DFT results

## Ni3TeO8 (P2)
r²SCAN+U results
net spin moment: 0.33 μB per atom

## Fe3Co4Pd (Pm), +1.5% biaxial strain in the (001) plane
DFT-LDA results
net spin moment: 1.85 μB per atom

## Sc3Ni20P6 (Fm-3m)
r2SCAN meta-GGA results
net spin moment: 0.00 μB per atom

## CrNiPt6 (P4/mmm, tetragonal)
r2SCAN meta-GGA results
net spin moment: 0.00 μB per atom

## PtNi2CuCo4 (P4mm)
DFT-LDA results
net spin moment: 1.03 μB per atom

## LaTi2Ir2 (I4/mmm, tetragonal)
r2SCAN meta-GGA results
net spin moment: 0.00 μB per atom

## Hf2CrN3 (I4/mmm, tetragonal)
r2SCAN meta-GGA results
net spin moment: 0.48 μB per atom

## Pb4HfSn3O12 (R3, rhombohedral)
r²SCAN+rVV10 results
net spin moment: 0.00 μB per atom

## La6BiO12 (R-3, rhombohedral)
r2SCAN meta-GGA results
net spin moment: 0.05 μB per atom

## V10Si6N (P-31m, trigonal)
r2SCAN meta-GGA results
net spin moment: 0.10 μB per atom

## Heusler Cu2NiSn
B3LYP results
net spin moment: 0.00 μB per atom

## Pd2Cu (Pnma, orthorhombic)
r2SCAN meta-GGA results
net spin moment: 0.00 μB per atom

## NbRu2Cu (P4/mmm, tetragonal)
r2SCAN meta-GGA results
net spin moment: 0.18 μB per atom

## Tl2AgCrI6 (R3, rhombohedral)
r²SCAN+U+rVV10 results
net spin moment: 0.30 μB per atom

## Fe10Ga5Si (Immm, orthorhombic)
WC results
net spin moment: 1.05 μB per atom

## Sc8C2N3 (C2/m, monoclinic)
r2SCAN meta-GGA results
net spin moment: 0.00 μB per atom